DFT results

Task: estimate the r2SCAN result for Cu4Ga3PdY2 [P-4m2, tetragonal].
Answer: DOS at E_F 0.54 per eV per atom